DFT results

r2SCAN+rVV10 with HSE06 band edges run on 2H-WTe2 (P63/mmc), O on Te's site, in the growth that favours it most finished: charge-state 0 formation energy (E_F at the VB maximum) = 1.25 eV
r²SCAN run on MgIr2Zn (C2/m) finished: calculated band gap with SOC = 0.00 eV
r²SCAN run on Y5Si3H (No. 193) finished: dip position in the reflection spectrum = 700 nm, reflectivity at the dip wavelength = 40 %
GGA-PBEsol run on MgScAlHfN4 (No. 10) finished: polycrystalline longitudinal sound velocity = 7.878 km s⁻¹, transverse wave speed c_T in a polycrystalline solid = 4.721 km s⁻¹, Debye temperature (elastic) = 713.8 K